Ca2AgSb2 (C2/m)
functional: r²SCAN+rVV10
Fermi-level DOS projected onto Ca 3d orbitals (per eV per Ca atom): 0.057
Fermi-level DOS projected onto Ag 4d orbitals (per eV per Ag atom): 0.015
Fermi-level DOS projected onto Sb 5s orbitals (per eV per Sb atom): 0.007
Fermi-level DOS projected onto Sb 5p orbitals (per eV per Sb atom): 0.12

Ca2Rh5Si4 (Fmmm)
functional: r²SCAN
Fermi-level DOS projected onto Ca 3d orbitals (per eV per Ca atom): 0.29
Fermi-level DOS projected onto Rh 4d orbitals (per eV per Rh atom): 0.42
Fermi-level DOS projected onto Si 3p orbitals (per eV per Si atom): 0.34

ZrCo2Pt (P4/mmm)
functional: r²SCAN
Fermi-level DOS projected onto Zr 4d orbitals (per eV per Zr atom): 0.21
Fermi-level DOS projected onto Co 3d orbitals (per eV per Co atom): 0.77
Fermi-level DOS projected onto Pt 5d orbitals (per eV per Pt atom): 0.081

Sc4NiPdCu2 (R-3m)
functional: r²SCAN
Fermi-level DOS projected onto Sc 3d orbitals (per eV per Sc atom): 0.77
Fermi-level DOS projected onto Ni 3d orbitals (per eV per Ni atom): 0.50
Fermi-level DOS projected onto Pd 4d orbitals (per eV per Pd atom): 0.18
Fermi-level DOS projected onto Cu 3d orbitals (per eV per Cu atom): 0.13

AuTl2 (I4/mcm)
functional: r²SCAN
Fermi-level DOS projected onto Au 5d orbitals (per eV per Au atom): 0.065
Fermi-level DOS projected onto Tl 6s orbitals (per eV per Tl atom): 0.070
Fermi-level DOS projected onto Tl 6p orbitals (per eV per Tl atom): 0.36

Ti4MnPd3 (P4/mmm)
functional: r²SCAN
Fermi-level DOS projected onto Ti 3d orbitals (per eV per Ti atom): 0.98
Fermi-level DOS projected onto Mn 3d orbitals (per eV per Mn atom): 0.23
Fermi-level DOS projected onto Pd 4d orbitals (per eV per Pd atom): 0.28

K2TlPbCl6 (P21/c)
functional: r²SCAN+rVV10
Fermi-level DOS projected onto Tl 6s orbitals (per eV per Tl atom): 0.73
Fermi-level DOS projected onto Tl 6p orbitals (per eV per Tl atom): 0.006
Fermi-level DOS projected onto Pb 6s orbitals (per eV per Pb atom): 0.042
Fermi-level DOS projected onto Pb 6p orbitals (per eV per Pb atom): 0.073
Fermi-level DOS projected onto Cl 3p orbitals (per eV per Cl atom): 0.15

PdCrS2 (P63/mmc)
functional: r²SCAN
Fermi-level DOS projected onto Pd 4d orbitals (per eV per Pd atom): 0.72
Fermi-level DOS projected onto Cr 3d orbitals (per eV per Cr atom): 0.53
Fermi-level DOS projected onto S 3p orbitals (per eV per S atom): 0.21

WMn2Ni9 (P4/mmm)
functional: r²SCAN
Fermi-level DOS projected onto W 5d orbitals (per eV per W atom): 0.68
Fermi-level DOS projected onto Mn 3d orbitals (per eV per Mn atom): 0.11
Fermi-level DOS projected onto Ni 3d orbitals (per eV per Ni atom): 0.55

BaPd6Ge4 (P-6m2)
functional: r²SCAN
Fermi-level DOS projected onto Ba 5d orbitals (per eV per Ba atom): 0.51
Fermi-level DOS projected onto Pd 4d orbitals (per eV per Pd atom): 0.25
Fermi-level DOS projected onto Ge 4s orbitals (per eV per Ge atom): 0.046
Fermi-level DOS projected onto Ge 4p orbitals (per eV per Ge atom): 0.41

LaY2 (C2/m)
functional: r²SCAN
Fermi-level DOS projected onto La 5d orbitals (per eV per La atom): 0.79
Fermi-level DOS projected onto La 4f orbitals (per eV per La atom): 0.096
Fermi-level DOS projected onto Y 4d orbitals (per eV per Y atom): 0.83

Sc4Rh3Ge (Pmmm)
functional: r²SCAN
Fermi-level DOS projected onto Sc 3d orbitals (per eV per Sc atom): 0.29
Fermi-level DOS projected onto Rh 4d orbitals (per eV per Rh atom): 0.37
Fermi-level DOS projected onto Ge 4s orbitals (per eV per Ge atom): 0.058
Fermi-level DOS projected onto Ge 4p orbitals (per eV per Ge atom): 0.27

Zr3Ti2Cu3 (Immm)
functional: r²SCAN
Fermi-level DOS projected onto Zr 4d orbitals (per eV per Zr atom): 1.09
Fermi-level DOS projected onto Ti 3d orbitals (per eV per Ti atom): 0.96
Fermi-level DOS projected onto Cu 3d orbitals (per eV per Cu atom): 0.15

Ta6CrRu (I4/mmm)
functional: r²SCAN
Fermi-level DOS projected onto Ta 5d orbitals (per eV per Ta atom): 0.48
Fermi-level DOS projected onto Cr 3d orbitals (per eV per Cr atom): 0.66
Fermi-level DOS projected onto Ru 4d orbitals (per eV per Ru atom): 0.21

Mg5Ge2Bi2 (Cmce)
functional: r²SCAN
Fermi-level DOS projected onto Ge 4s orbitals (per eV per Ge atom): 0.012
Fermi-level DOS projected onto Ge 4p orbitals (per eV per Ge atom): 0.34
Fermi-level DOS projected onto Bi 6s orbitals (per eV per Bi atom): 0.015
Fermi-level DOS projected onto Bi 6p orbitals (per eV per Bi atom): 0.57

Sr3In9Ge2 (Immm)
functional: r²SCAN
Fermi-level DOS projected onto Sr 4d orbitals (per eV per Sr atom): 0.28
Fermi-level DOS projected onto In 5s orbitals (per eV per In atom): 0.079
Fermi-level DOS projected onto In 5p orbitals (per eV per In atom): 0.24
Fermi-level DOS projected onto Ge 4s orbitals (per eV per Ge atom): 0.050
Fermi-level DOS projected onto Ge 4p orbitals (per eV per Ge atom): 0.35

Sc3ZrAl4 (Pmma)
functional: r²SCAN
Fermi-level DOS projected onto Sc 3d orbitals (per eV per Sc atom): 0.70
Fermi-level DOS projected onto Zr 4d orbitals (per eV per Zr atom): 1.20
Fermi-level DOS projected onto Al 3p orbitals (per eV per Al atom): 0.19

ZrMnFeP2 (I-4m2)
functional: r²SCAN
Fermi-level DOS projected onto Zr 4d orbitals (per eV per Zr atom): 0.59
Fermi-level DOS projected onto Mn 3d orbitals (per eV per Mn atom): 0.93
Fermi-level DOS projected onto Fe 3d orbitals (per eV per Fe atom): 0.77
Fermi-level DOS projected onto P 3p orbitals (per eV per P atom): 0.066

MgNiAl9 (P63/mmc)
functional: r²SCAN
Fermi-level DOS projected onto Ni 3d orbitals (per eV per Ni atom): 0.25
Fermi-level DOS projected onto Al 3p orbitals (per eV per Al atom): 0.21

ScMnAl (Amm2)
functional: r²SCAN
Fermi-level DOS projected onto Sc 3d orbitals (per eV per Sc atom): 0.81
Fermi-level DOS projected onto Mn 3d orbitals (per eV per Mn atom): 0.50
Fermi-level DOS projected onto Al 3p orbitals (per eV per Al atom): 0.26

La2Y2Au3 (I213)
functional: r²SCAN
Fermi-level DOS projected onto La 5d orbitals (per eV per La atom): 1.28
Fermi-level DOS projected onto La 4f orbitals (per eV per La atom): 0.16
Fermi-level DOS projected onto Y 4d orbitals (per eV per Y atom): 1.25
Fermi-level DOS projected onto Au 5d orbitals (per eV per Au atom): 0.081

Ba3In2Ga2Ge4 (P-3m1)
functional: r²SCAN
Fermi-level DOS projected onto Ge 4p orbitals (per eV per Ge atom): 0.14

BaNi2Cu (R-3m)
functional: r²SCAN
Fermi-level DOS projected onto Ba 5d orbitals (per eV per Ba atom): 0.24
Fermi-level DOS projected onto Ni 3d orbitals (per eV per Ni atom): 0.84
Fermi-level DOS projected onto Cu 3d orbitals (per eV per Cu atom): 0.16

Ni5RuRh6 (Cmmm)
functional: r²SCAN
Fermi-level DOS projected onto Ni 3d orbitals (per eV per Ni atom): 0.90
Fermi-level DOS projected onto Ru 4d orbitals (per eV per Ru atom): 0.93
Fermi-level DOS projected onto Rh 4d orbitals (per eV per Rh atom): 0.98

Ti4W2C3S3 (C2/c)
functional: r²SCAN
Fermi-level DOS projected onto Ti 3d orbitals (per eV per Ti atom): 0.61
Fermi-level DOS projected onto W 5d orbitals (per eV per W atom): 0.53
Fermi-level DOS projected onto C 2p orbitals (per eV per C atom): 0.056
Fermi-level DOS projected onto S 3p orbitals (per eV per S atom): 0.087

ScCu5Al7 (Imm2)
functional: r²SCAN
Fermi-level DOS projected onto Sc 3d orbitals (per eV per Sc atom): 0.67
Fermi-level DOS projected onto Cu 3d orbitals (per eV per Cu atom): 0.063
Fermi-level DOS projected onto Al 3p orbitals (per eV per Al atom): 0.19

SrCo2GeN (Cmcm)
functional: r²SCAN
Fermi-level DOS projected onto Sr 4d orbitals (per eV per Sr atom): 0.16
Fermi-level DOS projected onto Co 3d orbitals (per eV per Co atom): 0.61
Fermi-level DOS projected onto Ge 4s orbitals (per eV per Ge atom): 0.024
Fermi-level DOS projected onto Ge 4p orbitals (per eV per Ge atom): 0.14
Fermi-level DOS projected onto N 2p orbitals (per eV per N atom): 0.19

La3Co (Cmcm)
functional: r²SCAN
Fermi-level DOS projected onto La 5d orbitals (per eV per La atom): 1.08
Fermi-level DOS projected onto La 4f orbitals (per eV per La atom): 0.12
Fermi-level DOS projected onto Co 3d orbitals (per eV per Co atom): 0.68

CuPSe2 (Pnma)
functional: r²SCAN
Fermi-level DOS projected onto Cu 3d orbitals (per eV per Cu atom): 0.39
Fermi-level DOS projected onto P 3p orbitals (per eV per P atom): 0.15
Fermi-level DOS projected onto Se 4p orbitals (per eV per Se atom): 0.36

Ti5Ge2As2 (Cmce)
functional: r²SCAN
Fermi-level DOS projected onto Ti 3d orbitals (per eV per Ti atom): 0.54
Fermi-level DOS projected onto Ge 4s orbitals (per eV per Ge atom): 0.004
Fermi-level DOS projected onto Ge 4p orbitals (per eV per Ge atom): 0.046
Fermi-level DOS projected onto As 4s orbitals (per eV per As atom): 0.002
Fermi-level DOS projected onto As 4p orbitals (per eV per As atom): 0.041

FeRh9Ir2 (P4/mmm)
functional: r²SCAN
Fermi-level DOS projected onto Fe 3d orbitals (per eV per Fe atom): 0.50
Fermi-level DOS projected onto Rh 4d orbitals (per eV per Rh atom): 0.94
Fermi-level DOS projected onto Ir 5d orbitals (per eV per Ir atom): 1.16

CaYPd2Al4 (Amm2)
functional: r²SCAN
Fermi-level DOS projected onto Ca 3d orbitals (per eV per Ca atom): 0.38
Fermi-level DOS projected onto Y 4d orbitals (per eV per Y atom): 0.86
Fermi-level DOS projected onto Pd 4d orbitals (per eV per Pd atom): 0.13
Fermi-level DOS projected onto Al 3p orbitals (per eV per Al atom): 0.42